CrNb2S6 in C2/m / r2SCAN+rVV10 / electronic DOS at the Fermi energy: 0.29 per eV per atom
magnesium metal in R-3m / DFT (r2SCAN) / electronic DOS at the Fermi energy: 0.35 per eV per atom
Sc4Pd2CuIn in R-3m / DFT (r2SCAN) / electronic DOS at the Fermi energy: 0.60 per eV per atom
Sr3Ag3In8 in Immm / DFT (r2SCAN) / electronic DOS at the Fermi energy: 0.28 per eV per atom
Pd6Cu5Si in Cmmm / DFT (r2SCAN) / electronic DOS at the Fermi energy: 0.19 per eV per atom
ZrPd5As in P4/mmm / DFT (r2SCAN) / electronic DOS at the Fermi energy: 0.37 per eV per atom
Cu5P in C2/m / DFT (r2SCAN) / electronic DOS at the Fermi energy: 0.32 per eV per atom
Fe5Ni2 in I4/mmm / DFT (r2SCAN) / electronic DOS at the Fermi energy: 0.83 per eV per atom
SrSc2Zn9 in R-3m / DFT (r2SCAN) / electronic DOS at the Fermi energy: 0.54 per eV per atom
DyMn2Ge2 in I4/mmm / DFT (r2SCAN) / electronic DOS at the Fermi energy: 0.50 per eV per atom
Ba2CuIn3 in Cm / DFT (r2SCAN) / electronic DOS at the Fermi energy: 0.69 per eV per atom
TiV3Se8 in R-3m / r2SCAN+rVV10 / electronic DOS at the Fermi energy: 0.22 per eV per atom
TiCoIn in P-62m / DFT (r2SCAN) / electronic DOS at the Fermi energy: 0.60 per eV per atom
Pd14AgBi in P4/mmm / DFT (r2SCAN) / electronic DOS at the Fermi energy: 1.19 per eV per atom
Mg16GaAl12 in I-43m / DFT (r2SCAN) / electronic DOS at the Fermi energy: 0.33 per eV per atom
Mo12NiAl3 in Pmmm / DFT (r2SCAN) / electronic DOS at the Fermi energy: 0.50 per eV per atom
GaAl2Ge in R3m / DFT (r2SCAN) / electronic DOS at the Fermi energy: 0.23 per eV per atom
CaY4S6 in Cmcm / DFT (r2SCAN) / electronic DOS at the Fermi energy: 0.29 per eV per atom
Y2Ni in Cmc21 / DFT (r2SCAN) / electronic DOS at the Fermi energy: 0.97 per eV per atom
Y2Fe2Al2C in C2/m / DFT (r2SCAN) / electronic DOS at the Fermi energy: 0.41 per eV per atom
Yb2Ru3RhSi4 in P-4m2 / DFT (r2SCAN) / electronic DOS at the Fermi energy: 1.12 per eV per atom
Pd3Bi2Te2 in C2/m / DFT (r2SCAN) / electronic DOS at the Fermi energy: 0.27 per eV per atom
Y2Rh5AlB2 in P4/mbm / DFT (r2SCAN) / electronic DOS at the Fermi energy: 0.27 per eV per atom
Y6GeSe5 in C2/m / DFT (r2SCAN) / electronic DOS at the Fermi energy: 0.40 per eV per atom